Calculated properties

formula & theory & remark & result \\
\hline
1L SnS$_2$/HfN (100) & r2SCAN+rVV10 & the sheet didn't stay whole & unrelaxed interfacial cleavage energy 3.19 J m⁻²; interface distance d 2.48 Å; contact work function 2.24 eV; vacuum-level shift ΔE$_{vac}$ upon sheet adsorption 2.93 eV \\
1L GeS/VN (100) & r2SCAN+rVV10 & - & unrelaxed interfacial cleavage energy 0.883 J m⁻²; interface distance d 2.607 Å; contact work function 3.771 eV; vacuum-level shift ΔE$_{vac}$ upon sheet adsorption -0.066 eV \\
1L SnO/VTe$_2$ & r2SCAN+rVV10 & - & unrelaxed interfacial cleavage energy 0.226 J m⁻²; interface distance d 3.794 Å; contact work function 4.818 eV; vacuum-level shift ΔE$_{vac}$ upon sheet adsorption -0.136 eV \\
1L ZrS$_2$/Os (0001) & r2SCAN+rVV10 & - & unrelaxed interfacial cleavage energy 1.699 J m⁻²; interface distance d 2.222 Å; contact work function 5.392 eV; vacuum-level shift ΔE$_{vac}$ upon sheet adsorption -0.078 eV \\
monolayer HfS2 on Tl(10-10) & r2SCAN+rVV10 & - & unrelaxed interfacial cleavage energy 0.485 J m⁻²; interface distance d 2.796 Å; contact work function 3.677 eV; vacuum-level shift ΔE$_{vac}$ upon sheet adsorption 1.382 eV \\
1L Sb$_2$Te$_3$/Mo (110) & r2SCAN+rVV10 & the sheet didn't stay whole & unrelaxed interfacial cleavage energy 2.086 J m⁻²; interface distance d 2.412 Å; contact work function 4.668 eV; vacuum-level shift ΔE$_{vac}$ upon sheet adsorption -0.330 eV \\
monolayer PtSe2 on Td-MoTe2 & r2SCAN+rVV10 & - & unrelaxed interfacial cleavage energy 0.261 J m⁻²; interface distance d 3.39 Å; contact work function 4.78 eV; vacuum-level shift ΔE$_{vac}$ upon sheet adsorption 0.167 eV \\
monolayer SnS on Cu(111) & r2SCAN+rVV10 & - & unrelaxed interfacial cleavage energy 1.03 J m⁻²; interface distance d 2.51 Å; contact work function 4.99 eV; vacuum-level shift ΔE$_{vac}$ upon sheet adsorption -0.868 eV \\
1L WSSe (S side down)/NbSe$_2$ & r2SCAN+rVV10 & - & unrelaxed interfacial cleavage energy 0.303 J m⁻²; interface distance d 3.34 Å; contact work function 5.75 eV; vacuum-level shift ΔE$_{vac}$ upon sheet adsorption -0.971 eV \\
1L MoSSe (S side down)/Pd (100) & r2SCAN+rVV10 & - & unrelaxed interfacial cleavage energy 1.67 J m⁻²; interface distance d 2.21 Å; contact work function 5.17 eV; vacuum-level shift ΔE$_{vac}$ upon sheet adsorption -0.713 eV \\
1L HfS$_2$/Cd (0001) & r2SCAN+rVV10 & - & unrelaxed interfacial cleavage energy 0.481 J m⁻²; interface distance d 3.03 Å; contact work function 4.05 eV; vacuum-level shift ΔE$_{vac}$ upon sheet adsorption 1.00 eV \\
monolayer antimonene on NbSe2 & r2SCAN+rVV10 & - & unrelaxed interfacial cleavage energy 0.320 J m⁻²; interface distance d 3.21 Å; contact work function 5.80 eV; vacuum-level shift ΔE$_{vac}$ upon sheet adsorption -0.926 eV \\
monolayer WS2 on Mo(100) & r2SCAN+rVV10 & - & unrelaxed interfacial cleavage energy 1.87 J m⁻²; interface distance d 2.15 Å; contact work function 3.91 eV; vacuum-level shift ΔE$_{vac}$ upon sheet adsorption 0.565 eV \\
1L α-In$_2$Se$_3$ (octahedral In down)/TiS$_2$ & r2SCAN+rVV10 & - & unrelaxed interfacial cleavage energy 0.248 J m⁻²; interface distance d 3.28 Å; contact work function 6.00 eV; vacuum-level shift ΔE$_{vac}$ upon sheet adsorption -1.51 eV \\
monolayer SnO on TaS2 & r2SCAN+rVV10 & - & unrelaxed interfacial cleavage energy 0.259 J m⁻²; interface distance d 3.436 Å; contact work function 6.127 eV; vacuum-level shift ΔE$_{vac}$ upon sheet adsorption -0.686 eV \\
monolayer SnSe2 on Os(0001) & r2SCAN+rVV10 & the sheet didn't stay whole & unrelaxed interfacial cleavage energy 5.65 J m⁻²; interface distance d 1.88 Å; contact work function 5.34 eV; vacuum-level shift ΔE$_{vac}$ upon sheet adsorption -0.120 eV \\
1L MoTe$_2$/Ta (111) & r2SCAN+rVV10 & - & unrelaxed interfacial cleavage energy 1.61 J m⁻²; interface distance d 2.30 Å; contact work function 3.91 eV; vacuum-level shift ΔE$_{vac}$ upon sheet adsorption 0.379 eV \\
1L ZrSe$_2$/PdBi$_2$ & r2SCAN+rVV10 & - & unrelaxed interfacial cleavage energy 0.475 J m⁻²; interface distance d 3.12 Å; contact work function 3.79 eV; vacuum-level shift ΔE$_{vac}$ upon sheet adsorption 1.31 eV \\
1L α-In$_2$Se$_3$ (tetrahedral In down)/Ag (110) & r2SCAN+rVV10 & - & unrelaxed interfacial cleavage energy 0.577 J m⁻²; interface distance d 2.523 Å; contact work function 4.183 eV; vacuum-level shift ΔE$_{vac}$ upon sheet adsorption 1.258 eV \\
1L MoTe$_2$/VS$_2$ & r2SCAN+rVV10 & - & unrelaxed interfacial cleavage energy 0.343 J m⁻²; interface distance d 3.44 Å; contact work function 5.68 eV; vacuum-level shift ΔE$_{vac}$ upon sheet adsorption -0.659 eV \\
1L WSSe (Se side down)/TiN (110) & r2SCAN+rVV10 & - & unrelaxed interfacial cleavage energy 0.989 J m⁻²; interface distance d 2.67 Å; contact work function 3.06 eV; vacuum-level shift ΔE$_{vac}$ upon sheet adsorption 1.41 eV \\
1L WS$_2$/Ag (100) & r2SCAN+rVV10 & - & unrelaxed interfacial cleavage energy 0.677 J m⁻²; interface distance d 2.68 Å; contact work function 4.35 eV \\
1L PtS$_2$/Ru (10$\bar{1}$0) & r2SCAN+rVV10 & the sheet didn't stay whole & unrelaxed interfacial cleavage energy 4.182 J m⁻²; interface distance d 1.67 Å; contact work function 4.841 eV; vacuum-level shift ΔE$_{vac}$ upon sheet adsorption 0.756 eV \\
monolayer BiOI on Ti2CCl2 & r2SCAN+rVV10 & - & unrelaxed interfacial cleavage energy 0.228 J m⁻²; interface distance d 3.468 Å; contact work function 4.630 eV; vacuum-level shift ΔE$_{vac}$ upon sheet adsorption 0.090 eV \\
1L PtSe$_2$/Ti$_2$CCl$_2$ & r2SCAN+rVV10 & - & unrelaxed interfacial cleavage energy 0.241 J m⁻²; interface distance d 3.44 Å; contact work function 4.64 eV; vacuum-level shift ΔE$_{vac}$ upon sheet adsorption 0.126 eV \\
1L PbI$_2$/NbC (100) & r2SCAN+rVV10 & - & unrelaxed interfacial cleavage energy 0.351 J m⁻²; interface distance d 3.353 Å; contact work function 3.657 eV; vacuum-level shift ΔE$_{vac}$ upon sheet adsorption 0.002 eV \\
1L WSe$_2$/Sn (100) & r2SCAN+rVV10 & - & unrelaxed interfacial cleavage energy 0.388 J m⁻²; interface distance d 3.41 Å; contact work function 4.24 eV; vacuum-level shift ΔE$_{vac}$ upon sheet adsorption 0.124 eV \\
1L InSe/graphite & r2SCAN+rVV10 & - & unrelaxed interfacial cleavage energy 0.272 J m⁻²; interface distance d 3.45 Å; contact work function 4.23 eV; vacuum-level shift ΔE$_{vac}$ upon sheet adsorption 0.230 eV \\
1L WSi$_2$N$_4$/Ta$_2$Se & r2SCAN+rVV10 & - & unrelaxed interfacial cleavage energy 0.347 J m⁻²; interface distance d 3.277 Å; contact work function 3.818 eV; vacuum-level shift ΔE$_{vac}$ upon sheet adsorption -0.079 eV \\
1L MoSSe (Se side down)/Co (0001) & r2SCAN+rVV10 & - & unrelaxed interfacial cleavage energy 1.110 J m⁻²; interface distance d 2.403 Å; contact work function 5.131 eV; vacuum-level shift ΔE$_{vac}$ upon sheet adsorption 0.015 eV \\
monolayer PtS2 on In(001) & r2SCAN+rVV10 & - & unrelaxed interfacial cleavage energy 0.552 J m⁻²; interface distance d 2.839 Å; contact work function 4.019 eV \\
1L MoSi$_2$N$_4$/Pt$_3$Sn (111) & r2SCAN+rVV10 & - & unrelaxed interfacial cleavage energy 0.502 J m⁻²; interface distance d 3.169 Å; contact work function 5.230 eV; vacuum-level shift ΔE$_{vac}$ upon sheet adsorption -1.034 eV \\